Computed values

revTPSS predicts that LaMg6Al2 in P4/mmm has a unit cell volume (9 atoms) of 209.0 Å³.
r2SCAN+D3(BJ) predicts that ordered InSe0.25S0.75 in P1 has a unit cell volume of 196.6 Å³ and a number of atoms in the cell of 8.
DFT-r2SCAN gives RuZn3 in P63/mmc a unit cell volume (Z = 2) of 107.2 Å³.
MACE-MPA-0 (machine-learned potential) predicts that Cs2K2Na4TeSe3 in Pm has a unit cell volume of 405.9 Å³ and a number of atoms in the cell of 12.
r2SCAN+rVV10 predicts that C21H16O3 in P21 has a unit cell volume (Z = 2) of 708.0 Å³.
DFT-PBE predicts that rutile-type tungsten dioxide has a unit cell volume (6 atoms) of 67.43 Å³.
optB88-vdW predicts that BaSnS3 in P3m1 has a unit cell volume (Z = 1) of 148.3 Å³.
DFT-r2SCAN gives PtCu6In in P-6m2 a unit cell volume of 104.9 Å³, a number of formula units Z of 1 and a volume per atom of 13.12 Å³.
DFT-r2SCAN gives KTi3C2O2 in R-3m a unit cell volume (hexagonal axes, Z = 3) of 268.6 Å³.
r2SCAN+D4 gives CsVO3 in Pbcm a unit cell volume (20 atoms) of 382.0 Å³.
r2SCAN+rVV10 gives Sc5CuIn3 in P63/mcm a unit cell volume of 393.3 Å³ and a number of formula units Z of 2.
MACE-MPA-0 (machine-learned potential) predicts that B5AlAs2Sb4 in P3m1 has a unit cell volume of 219.3 Å³ and a number of formula units Z of 1.
DFT-PBEsol gives HfZrCrMn3 in R3m a unit cell volume (hexagonal axes, Z = 3) of 250.9 Å³.
GAM predicts that In6P3AsSb2 in P3m1 has a unit cell volume of 371.3 Å³ and a number of atoms in the cell of 12.
r2SCAN+U gives Mg4TiO5 in P2/c a unit cell volume (Z = 2) of 190.0 Å³.
r2SCAN+rVV10 gives NaFeS2 in P-4m2 a unit cell volume of 90.04 Å³, a number of atoms in the cell of 4 and a volume per atom of 22.51 Å³.